DFT results

orthorhombic Al8Ga2Hf (space group Immm)
functional: r2SCAN meta-GGA
mean interband ε″ (800–2500 nm): 70

hexagonal VCo2Ge (space group P6_3/mmc)
functional: r2SCAN meta-GGA
4p orbital population per Ge atom (occupied states): 3.2
centroid of the occupied Ge 4p PDOS (EF = 0): -4.33 eV